Computed values

ScHf2TaCo8 (R3m) by r2SCAN => orbital-resolved DOS at EF for Sc 3d (eV⁻¹ per Sc atom) 0.28, orbital-resolved DOS at EF for Hf 5d (eV⁻¹ per Hf atom) 0.41, orbital-resolved DOS at EF for Ta 5d (eV⁻¹ per Ta atom) 0.79, orbital-resolved DOS at EF for Co 3d (eV⁻¹ per Co atom) 0.42
Na5GeAs3 (P21/c) by r2SCAN => calculated VBM–CBM gap 1.02 eV
In2CrF6 (P-1), at 300 K by r2SCAN+U => phonon thermal conductivity along the a axis 1.5 W/(m K), phonon thermal conductivity along b 1.4 W/(m K), c-axis lattice thermal conductivity 1.8 W/(m K)
HZO (Pc), La_{Zr}–Y_{Zr}, ordered alloy by PBE0 (remark: the host may rearrange around La_Zr–Y_Zr(+1); the host may rearrange around La_Zr(+1)) => pair binding energy ((La_{Zr}-Y_{Zr})^• from La_{Zr}^• + Y_{Zr}^×, > 0 is attractive) 0.82 eV
AgAsS (Pnma) by r2SCAN + spin-orbit coupling (remark: The undoped crystal's own electrons and holes change the coefficient by 10 μV/K or more up to 10¹⁸ per cm³ at 300 K, up to 10¹⁹ at 600 K and up to 10²⁰ at 900 K, and the second set's often at heavier doping and lower temperature too. Those values, of which some even have their sign reversed, hang on the gap, and on giving electrons and holes the same relaxation time. r2SCAN usually makes a gap too narrow. HSE06 gives these bands a gap of 0.60 eV) => undoped a-axis Seebeck coefficient at room temperature -19 uV/K, undoped a-axis Seebeck coefficient at 600 K 49 uV/K, undoped a-axis Seebeck coefficient at 900 K 127 uV/K, intrinsic Seebeck coefficient along the b axis at room temperature -33 uV/K, intrinsic Seebeck coefficient along the b axis at 600 K -94 uV/K, intrinsic Seebeck coefficient along the b axis at 900 K -126 uV/K
In3GaAs4 (P-4m2), +1.5% biaxial strain parallel to (110), zero out-of-plane strain by PBEsol => E(ε) − E(0) 4.616 meV/atom, mean in-plane normal stress in the tension-positive convention 1.796 GPa
Ca3PdN (Pm-3m) by r2SCAN => colour parameter L* 68, a* value -1, b* 1, C* (CIELAB color) 1
LaAuSb2 (P4/nmm), holes by HSE06 + spin-orbit coupling => thermopower S with 1e+21 carriers/cm³ at room temperature -24 uV/K
NdMg2Ag (Fm-3m) by r2SCAN (remark: metallic, and in good metals electrons carry most of the heat) => ratio of bulk modulus to shear modulus 2.43, longitudinal wave velocity 3.74 km/s, transverse elastic wave velocity vt 1.93 km/s, average elastic wave velocity vm 2.16 km/s, T_Debye 227 K, minimal lattice thermal conductivity (k_min) 0.53 W/(m K)
CuInPoSe (I212121) by r2SCAN+rVV10 => magnitude of e²qQ/h at the In site 73.5 MHz, maximum indium nuclear quadrupole resonance (NQR) frequency 12.1 MHz, EFG Vzz (Po) -61.1 ×10²¹ V/m², ηQ(Po) 0.48, EFG Vzz (Se) -14.1 ×10²¹ V/m², ηQ(Se) 0.47
C22H30MnN12O8 (P-1) by r2SCAN+rVV10 => Mn 3d orbital occupancy per atom 5.2, mean energy of the filled manganese 3d states measured from the valence band edge -1.81 eV, C 2p orbital occupancy per atom 2.4, mean energy of the filled carbon 2p states measured from the valence band edge -6.45 eV, O 2p orbital occupancy per atom 4.8, mean energy of the filled oxygen 2p states measured from the valence band edge -5.35 eV
Y2IrCu2 (C2/c) by r2SCAN => colour parameter L* 77, a* value 0.00, b* -1, C* (CIELAB color) 1